DFT results

Pd<sub>7</sub>Se<sub>4</sub> (#18) | r²SCAN | volume: 18 Å³/atom
Ca<sub>2</sub>CuGa<sub>3</sub>Al<sub>4</sub> (#115) | r²SCAN | elastic constant (C11): 113 GPa | elastic constant (C12): 49.4 GPa | elastic constant (C13): 37.3 GPa | elastic constant (C33): 152 GPa | elastic constant (C44): 36.1 GPa | elastic constant (C66): 36.6 GPa
Ba<sub>3</sub>Mg<sub>2</sub> (#164) | r²SCAN | net magnetic moment: 0.1 μB/atom
VFe<sub>2</sub>Pd<sub>5</sub> (#55) | r²SCAN | states at the Fermi level: 0.66 per eV per atom
C<sub>12</sub>H<sub>15</sub>N<sub>5</sub>O<sub>8</sub> (#2) | r²SCAN+rVV10 shifted to the HSE06 gap | refractive index at long wavelengths: 1.72 | electronic permittivity: 2.97 | refractive index at 589 nm: 1.77 | birefringence at long wavelengths: 0.450 | birefringence at 589 nm: 0.515 | Abbe number: 22
Sc<sub>4</sub>CoNi<sub>2</sub> (#166) | r²SCAN (remark: the magnetic order is undecided) | largest atomic moment: 1.01 μB | magnetisation: 0.00 T | size of the spin polarisation at Fermi level: 0.00 % | lead of parallel spins over the best other order: -6 meV per magnetic atom
Al<sub>6</sub>P<sub>5</sub>As (#115) | GGA-PBEsol | volume: 21 Å³/atom
WRu7 (P-6m2) | r²SCAN | compliances at 0 K (S11 + S12): 1.48 1/TPa | compliances at 0 K (S13): -0.42 1/TPa | compliances at 0 K (S33): 1.76 1/TPa
C<sub>7</sub>H<sub>3</sub>AsF<sub>8</sub>N<sub>4</sub>S<sub>3</sub> (#2) | r²SCAN+rVV10 | electrons per atom (filled shells, F 2p): 5.5 | band centre from the valence band top (filled shells, F 2p): -4.79 eV
Zr2CoN (Cmcm), double counting: fixed, bands: pbesol, kelvin: 600 | PBEsol+DMFT at 600 K with a fixed double counting | magnetic ions' share of the states at the poorer edge of the gap by DMFT, taken as 0 if there is no gap or a wide band sets it: 0.00 %
HfZrCN (R3m), (10-14) surface | RPA, on RPBE's structures | adsorption energy of CO in the RPA: -0.43 eV
Nb<sub>2</sub>Fe<sub>3</sub>Sn (#194) | r²SCAN | electrons per atom (filled shells, Nb 4d): 4.4 | band centre from the Fermi level (filled shells, Nb 4d): -2.03 eV | electrons per atom (filled shells, Fe 3d): 6.7 | band centre from the Fermi level (filled shells, Fe 3d): -2.69 eV | electrons per atom (filled shells, Sn 5s): 1.3 | band centre from the Fermi level (filled shells, Sn 5s): -8.79 eV
V6MoRh5 (P2/m) | r²SCAN | volume: 14 Å³/atom
FeVSe<sub>2</sub> (#14) | r²SCAN+rVV10 | largest spin moment within a sphere: 2.93 μB | best other order less best altermagnet: -170 meV per magnetic atom
K5AuAs2 (P63/mmc) | r²SCAN+rVV10 | formation energy: -0.6 eV/atom
Mg2Zn15Al2 (R-3m) | r²SCAN | mean Bader basin volume (Mg): 7.2 Å³ | mean Bader basin volume (Zn): 16.7 Å³ | mean Bader basin volume (Al): 14.9 Å³